Calculated properties

When 8H-silicon carbide (space group P6$_3$mc) (-3% uniaxial deformation along [1-100]) is calculated with HSE06, the calculated band gap is 2.26 eV. When unstrained SiC (8H, P63mc) is measured, the band gap is 2.86 eV (indirect, exciton gap).

We ran r2SCAN+SOC on monoclinic VRh$_2$Pt$_8$ (space group C2/m) and found that its magnetic anisotropy constant is 2.66 MJ/m³, its magnetic anisotropy energy is 0.90 meV per magnetic atom and its spin magnetisation is 0.10 T.